SnGe₃ (R3m)
functional: DFT-PBEsol
cell volume (hexagonal axes): 309.2 Å³
number of atoms in the cell: 12

LuRu₂Si₂ (I4/mmm)
functional: DFT-r2SCAN
volume of the unit cell (Z = 2): 161.4 Å³

SiC₂N₄ (Pn3̄m)
functional: MS0
cell volume (Z = 2): 290.9 Å³

AuInO₂ (P6₃/mmc)
functional: DFT-PBEsol
cell volume V (8 atoms): 117.3 Å³

BeCu₂Br₄ (I4̄2m)
functional: DFT-r2SCAN
cell volume V (14 atoms): 333.4 Å³
volume per atom: 23.81 Å³

MgCuSSe (P3m1)
functional: DFT-r2SCAN
volume of the conventional unit cell (4 atoms): 86.87 Å³
volume per atom: 21.72 Å³

W3S7 (P1)
functional: r²SCAN+rVV10
cell volume (Z = 8): 1551 Å³

Y₂Sc₆AlInN₁₀ (Pm)
functional: DFT-PBEsol
conventional cell volume: 233.2 Å³
number of formula units Z: 1
volume per atom: 11.66 Å³

KTiZr₂O₆ (Amm2)
functional: DFT-PBEsol
unit cell volume: 380.7 Å³
number of atoms in the cell: 20
volume per atom: 19.03 Å³

Cs₂SiF₆ (Fm3̄m)
functional: PET-MAD-S 1.6+D3(BJ) (machine-learned potential)
cell volume V (36 atoms): 686.5 Å³

TbRh₃B₂ (P6/mmm)
functional: DFT-r2SCAN
unit cell volume: 78.48 Å³
number of formula units Z: 1

MgMo₅Te₈ (F4̄3m)
functional: vdW-DF3-opt1
unit cell volume (56 atoms): 1490 Å³
volume per atom: 26.60 Å³

Hf2SSe3 (P3m1)
functional: MACE-MPA-0+D3(BJ) (machine-learned potential)
cell volume: 280.0 Å³
number of formula units Z: 2
volume per atom: 23.33 Å³

CsCl-type CsAu (Pm3̄m)
functional: MS2
conventional cell volume (Z = 1): 76.98 Å³

RhBO₃ (P6̄2c)
functional: DFT-r2SCAN
unit cell volume (20 atoms): 191.2 Å³

PdNiSb₄ (P4/mmm)
functional: TM
unit cell volume (6 atoms): 131.6 Å³
volume per atom: 21.94 Å³

Sc₄Ni₂In₃Si (Cmmm)
functional: DFT-r2SCAN
unit cell volume: 2314 Å³
number of formula units Z: 12

PbSiO₃ (Pm3̄m)
functional: DFT-r2SCAN
conventional cell volume (5 atoms): 51.15 Å³

Li₃PdGa₂Al₃ (P6̄2m)
functional: PET-MAD-S 1.6 (machine-learned potential)
unit-cell volume: 139.1 Å³
number of formula units Z: 1

CsMn₂F₆ (Imma)
functional: PBE+U
cell volume (36 atoms): 632.2 Å³
volume per atom: 17.56 Å³

Y2GaSi (Pm)
functional: DFT-r2SCAN
conventional cell volume (4 atoms): 91.25 Å³
volume per atom: 22.81 Å³

VIn₁₇Al₁₈P₃₆ (Pm)
functional: DFT-PBEsol
volume of the unit cell (72 atoms): 1627 Å³
volume per atom: 22.60 Å³

TaAs (I4₁md)
functional: SevenNet-0 (machine-learned potential)
conventional cell volume: 141.5 Å³
number of atoms in the cell: 8

LaTi₂Ir₂ (I4/mmm)
functional: vdW-DF2
volume of the conventional unit cell (Z = 2): 215.3 Å³
volume per atom: 21.53 Å³